Simulation summary

CuFe2Rh3 in #164
functional: r²SCAN
magnetic moment: 9.4 μB per formula unit